crystal  space group  method  remark  result
Cd₆ZnBa  P4/mmm, tetragonal  HISS+SOC  -  cell volume 208.6 Å³; number of formula units Z 1
PtNiSi  P4/nmm  HSE  -  unit cell volume (Z = 2) 75.10 Å³
Ga₂Te₃  Imm2, orthorhombic  vdW-DF-C09  -  unit-cell volume 308.9 Å³; number of formula units Z 2; volume per atom 30.89 Å³
ordered Sr₂.₅Ca₀.₅Zn₂Ga  P3m1, trigonal  GGA-PBEsol  -  unit cell volume (12 atoms) 327.1 Å³
Mg3CdHf4Pt6  Pm  HSE  -  volume of the conventional unit cell 261.6 Å³; number of formula units Z 1; volume per atom 18.69 Å³
Bi₂Mg₂AsP  C2, monoclinic  TPSS  -  volume of the unit cell 322.0 Å³; number of formula units Z 2
CdAs4  P21/c  MACE-MPA-0 (machine-learned potential)  -  cell volume (10 atoms) 248.8 Å³
PbZrBa₂O₆  Fm3̄m, cubic  MACE-MPA-0+D3(BJ) (machine-learned potential)  -  volume of the conventional unit cell (Z = 4) 625.1 Å³
AuNi2  I4/mmm  EAM (force field)  -  unit cell volume 78.14 Å³; number of formula units Z 2; volume per atom 13.02 Å³
NbLi₃O₄  Pmn2₁, orthorhombic  GGA-PBEsol  -  unit-cell volume (Z = 2) 178.1 Å³
BaAg2Se2  P-3m1  GGA-PBE  -  cell volume 136.7 Å³; number of atoms in the cell 5
Hg₃SnSe₄  I4/mmm, tetragonal  PET-OMat-S (machine-learned potential)  -  volume of the unit cell (16 atoms) 402.3 Å³
Y3Co2In3  P-62m  SevenNet-l3i5 (machine-learned potential)  -  unit cell volume 177.7 Å³; number of atoms in the cell 8
OsMn₃Y₂Si₄  P4̄m2, tetragonal  HSE  doubtful  conventional cell volume 171.4 Å³; number of formula units Z 1
Al₃CuIr  P3m1, trigonal  PET-OMat-S (machine-learned potential)  -  volume of the conventional unit cell (5 atoms) 77.76 Å³; volume per atom 15.55 Å³
W  -  HSE  -  unit-cell volume 31.64 Å³; number of atoms in the cell 2
BaAl4Se7  Pc  GGA-PBE  -  volume of the conventional unit cell 660.5 Å³; number of atoms in the cell 24
CoVSi  F4̄3m, cubic  GGA-PBEsol  -  volume of the unit cell (Z = 4) 155.3 Å³
rorisite (CaFCl)  P4/nmm  PET-OMAD-S (machine-learned potential)  -  conventional cell volume 99.94 Å³; number of atoms in the cell 6; volume per atom 16.66 Å³
delafossite CuLaO₂  -  MACE-MPA-0+D3(BJ) (machine-learned potential)  -  volume of the conventional unit cell (hexagonal axes) 216.5 Å³; number of atoms in the cell 12
InCu₄Ca  F4̄3m, cubic  PET-OMAD-S (machine-learned potential)  -  unit cell volume (Z = 4) 363.8 Å³
Al₃RbF₁₀  P4/mbm, tetragonal  r²SCAN  -  unit cell volume 345.5 Å³; number of atoms in the cell 28
Ge9SnSi2  Cm  DFT-LDA  -  cell volume (24 atoms) 540.7 Å³
TiRePd5Cu  Immm  SevenNet-l3i5 (machine-learned potential)  -  unit cell volume 238.0 Å³; number of atoms in the cell 16
GeReO4  C2/m  r²SCAN  -  volume of the unit cell 242.9 Å³; number of formula units Z 4
AmK₄P₂S₈  Ibam, orthorhombic  r2SCAN+rVV10  -  volume of the conventional unit cell (60 atoms) 1512 Å³
ordered TiS₀.₅Se₁.₂₅Te₀.₂₅  P3m1, trigonal  r2SCAN+D3(BJ)  -  volume of the conventional unit cell (12 atoms) 260.7 Å³; volume per atom 21.73 Å³
ordered Mg₀.₅Zn₀.₃₇₅Cd₀.₁₂₅Te  R3m, rhombohedral  GGA-PBEsol  -  cell volume (hexagonal axes) 1505 Å³; number of atoms in the cell 48
NbAlO₄  F4̄3m, cubic  HSE  -  unit cell volume (24 atoms) 561.3 Å³; volume per atom 23.39 Å³
GaInNSb  Cm, monoclinic  GGA-PBEsol  -  unit cell volume 157.3 Å³; number of formula units Z 2; volume per atom 19.67 Å³
Cr₂Al₃Co₃O₁₂  P2₁, monoclinic  r2SCAN+U  -  unit-cell volume 380.8 Å³; number of atoms in the cell 40
rock-salt YSb  Fm-3m  HSE  -  volume of the conventional unit cell 237.0 Å³; number of formula units Z 4